First-principles data

Na2PaPo3 (C2/m, monoclinic) by r2SCAN+rVV10 => energy above hull (E_hull) 0.0 meV atom⁻¹, energy of cohesion 3.63 eV/atom, theoretical density 7.25 g/cm3, ΔEf with SOC -0.810 eV/atom